First-principles data

Cu3Zn2 (space group Fdd2) by DFT-r2SCAN → number of electrons in occupied 3d states per Cu atom 9.8, normalized first moment of the occupied Cu 3d projected density of states about EF -3.18 eV, number of electrons in occupied 3d states per Zn atom 10, normalized first moment of the occupied Zn 3d projected density of states about EF -7.61 eV
tetragonal CrF2 (space group P42/mnm), (110) face by DFT-r2SCAN → surface ionization energy 4.66 eV